## Al2B4N5P (space group R3)
DFT (PBEsol) results
wavenumber of the lowest-lying optical phonon at the Brillouin zone centre (negative if imaginary): 236.2 1/cm
orientationally averaged electronic relative permittivity εr,∞: 5.803
coefficient of linear expansion at 300 K averaged over the three principal axes: 3.148 ppm/K
Grüneisen γ(300 K): 0.768
heat capacity Cp at 300 K: 159.6 J/(mol K)
entropy at 298.15 K: 97.67 J/(mol K)

## B11 TiAu (space group P4/nmm)
DFT (PBEsol) results
wavenumber of the lowest-lying optical phonon at the Brillouin zone centre (negative if imaginary): 105.2 1/cm
coefficient of linear expansion at 300 K averaged over the three principal axes: 9.537 ppm/K
Grüneisen γ(300 K): 1.923
heat capacity Cp at 300 K: 48.44 J/(mol K)
entropy at 298.15 K: 70.40 J/(mol K)

## BaYAgS3 (space group Cmcm)
r2SCAN meta-GGA results
wavenumber of the lowest-lying optical phonon at the Brillouin zone centre (negative if imaginary): 53.58 1/cm
coefficient of linear expansion at 300 K averaged over the three principal axes: 15.81 ppm/K
Grüneisen γ(300 K): 1.626
heat capacity Cp at 300 K: 144.18 J/(mol K)
entropy at 298.15 K: 216.36 J/(mol K)

## Ca2AgAu (space group Fm-3m)
r2SCAN meta-GGA results
wavenumber of the lowest-lying optical phonon at the Brillouin zone centre (negative if imaginary): 53.07 1/cm
coefficient of linear expansion at 300 K averaged over the three principal axes: 22.15 ppm/K
Grüneisen γ(300 K): 1.884
heat capacity Cp at 300 K: 102.60 J/(mol K)
entropy at 298.15 K: 186.12 J/(mol K)

## Cu3AsSe4 (space group P-43m)
DFT (PBEsol) results
wavenumber of the lowest-lying optical phonon at the Brillouin zone centre (negative if imaginary): 63.01 1/cm
coefficient of linear expansion at 300 K averaged over the three principal axes: 7.762 ppm/K
Grüneisen γ(300 K): 0.900
heat capacity Cp at 300 K: 193.84 J/(mol K)
entropy at 298.15 K: 308.96 J/(mol K)
measured: Cu3AsSe4 (I-42m): standard entropy 325 J/(mol K) (298 K, EMF)

## ordered Ga0.25Al0.75Sb (space group Pm)
DFT (PBEsol) results
wavenumber of the lowest-lying optical phonon at the Brillouin zone centre (negative if imaginary): 42.16 1/cm
coefficient of linear expansion at 300 K averaged over the three principal axes: 4.535 ppm/K
Grüneisen γ(300 K): 0.552
heat capacity Cp at 300 K: 46.18 J/(mol K)
entropy at 298.15 K: 69.14 J/(mol K)

## GaAl2N3 (space group C222)
PET-OMAD-S (machine-learned potential) results
wavenumber of the lowest-lying optical phonon at the Brillouin zone centre (negative if imaginary): 185.6 1/cm
coefficient of linear expansion at 300 K averaged over the three principal axes: 3.441 ppm/K
Grüneisen γ(300 K): 0.787
heat capacity Cp at 300 K: 97.62 J/(mol K)
entropy at 298.15 K: 75.30 J/(mol K)

## Ba2As (space group Fm-3m)
DFT (PBEsol) results
wavenumber of the lowest-lying optical phonon at the Brillouin zone centre (negative if imaginary): 75.69 1/cm
coefficient of linear expansion at 300 K averaged over the three principal axes: 13.33 ppm/K
Grüneisen γ(300 K): 1.084
heat capacity Cp at 300 K: 76.47 J/(mol K)
entropy at 298.15 K: 155.58 J/(mol K)

## MgCu4In (space group F-43m)
r2SCAN meta-GGA results
wavenumber of the lowest-lying optical phonon at the Brillouin zone centre (negative if imaginary): 100.4 1/cm
coefficient of linear expansion at 300 K averaged over the three principal axes: 16.48 ppm/K
Grüneisen γ(300 K): 2.013
heat capacity Cp at 300 K: 147.96 J/(mol K)
entropy at 298.15 K: 209.46 J/(mol K)

## TiPtSi (space group P-62m)
r2SCAN meta-GGA results
wavenumber of the lowest-lying optical phonon at the Brillouin zone centre (negative if imaginary): 69.47 1/cm
coefficient of linear expansion at 300 K averaged over the three principal axes: 8.337 ppm/K
Grüneisen γ(300 K): 2.028
heat capacity Cp at 300 K: 67.95 J/(mol K)
entropy at 298.15 K: 84.54 J/(mol K)

## RuB (space group P63/mmc)
PET-OMAD-S (machine-learned potential) results
wavenumber of the lowest-lying optical phonon at the Brillouin zone centre (negative if imaginary): 136.2 1/cm
coefficient of linear expansion at 300 K averaged over the three principal axes: 5.105 ppm/K
linear thermal expansion coefficient perpendicular to the c axis at 300 K: 2.428 ppm/K
c-axis coefficient of thermal expansion (CTE) at 300 K: 10.46 ppm/K
Grüneisen γ(300 K): 1.413
heat capacity Cp at 300 K: 38.98 J/(mol K)

## CdPbPAs (space group I212121)
r2SCAN meta-GGA results
wavenumber of the lowest-lying optical phonon at the Brillouin zone centre (negative if imaginary): 43.21 1/cm
coefficient of linear expansion at 300 K averaged over the three principal axes: 5.405 ppm/K
Grüneisen γ(300 K): 0.617
heat capacity Cp at 300 K: 94.48 J/(mol K)
entropy at 298.15 K: 158.92 J/(mol K)